Computed values

compound, symmetry, method, result
WSb2, I4/mcm, r2SCAN meta-GGA, unit-cell volume (Z = 4) 251.6 Å³
Au7Ge, Fm-3m, MACE-MPA-0 (machine-learned potential), unit-cell volume 582.7 Å³; number of atoms in the cell 32; volume per atom 18.21 Å³
tungsten (W), -, GFN1-xTB (tight binding), unit-cell volume 34.18 Å³; number of atoms in the cell 2
double perovskite Sr2CoIrO6, C2/m, r2SCAN meta-GGA, unit-cell volume 240.8 Å³; number of atoms in the cell 20; volume per atom 12.04 Å³
GaHg2NaS4, Fmm2, DFT (PBEsol), unit-cell volume 771.5 Å³; number of formula units Z 4
CdKCO3F, P-6m2, r2SCAN meta-GGA, unit-cell volume 98.06 Å³; number of atoms in the cell 7
Mo4CoNb, Cmmm, r2SCAN meta-GGA, unit-cell volume 184.6 Å³; number of formula units Z 2
Ni3SrO6, P-31m, r²SCAN+rVV10, unit-cell volume (Z = 1) 118.6 Å³
La2MgPbO5, Immm, PBEsol+D3, unit-cell volume (Z = 2) 267.7 Å³; volume per atom 14.87 Å³
In3Sc2, P4/m, r2SCAN meta-GGA, unit-cell volume 225.9 Å³; number of atoms in the cell 10; volume per atom 22.59 Å³
Zn5S2Se3, I-4m2, DFT (PBE), unit-cell volume 443.8 Å³; number of formula units Z 2
Ga4Cl7, R-3m, r2SCAN meta-GGA, unit-cell volume (hexagonal axes) 1783 Å³; number of formula units Z 6